Calculated properties

BiMgBaH [P3m1, #156]; PET-OMAD-S (machine-learned potential); cell volume V: 104.1 Å³; number of formula units Z: 1; volume per atom: 26.03 Å³